Calculated properties

With HSE06, with r2SCAN's spin-orbit correction, we obtain for AgBC4N4 in P-43m a computed photodiode Eg of 5.84 eV.